r²SCAN run on YSc3Pd2 (Pmc21) finished: resistivity times mean free path along worst axis = 37.4 ×10⁻¹⁶ Ω m²
r²SCAN run on Tm5Ru2 (C2/c, no. 15) finished: resistivity times mean free path along worst axis = 43.6 ×10⁻¹⁶ Ω m²
r²SCAN+rVV10 run on Sr6RhIr (Amm2, no. 38) finished: resistivity times mean free path along worst axis = 45.3 ×10⁻¹⁶ Ω m²
r²SCAN run on CaCuSn (Pnma) finished: resistivity times mean free path along worst axis = 26.1 ×10⁻¹⁶ Ω m²
r²SCAN+rVV10 run on Th3PaSe4 (I4/mmm, no. 139) finished: resistivity times mean free path along worst axis = 16.8 ×10⁻¹⁶ Ω m²
r²SCAN run on Ca3Ag2AuIn3 (P-62m, no. 189) finished: resistivity times mean free path along worst axis = 19.4 ×10⁻¹⁶ Ω m²
r²SCAN run on V4AlSiC2 (P-6m2, no. 187) finished: resistivity times mean free path along worst axis = 61.5 ×10⁻¹⁶ Ω m²
r²SCAN run on CaRu2Sb3 (Cmcm) finished: resistivity times mean free path along worst axis = 48.8 ×10⁻¹⁶ Ω m²
r²SCAN run on Sc5Mg2Ni2Au (P4/mbm, no. 127) finished: resistivity times mean free path along worst axis = 28.7 ×10⁻¹⁶ Ω m²
r²SCAN run on WRhPt4 (Pmmm, no. 47) finished: resistivity times mean free path along worst axis = 25.1 ×10⁻¹⁶ Ω m², spin polarisation of current = 8 %
r²SCAN run on YRuRhB2 (I-4m2, no. 119) finished: resistivity times mean free path along worst axis = 66.8 ×10⁻¹⁶ Ω m²
r²SCAN run on Sc2Pd5Si3 (Cmc21) finished: resistivity times mean free path along worst axis = 83.8 ×10⁻¹⁶ Ω m²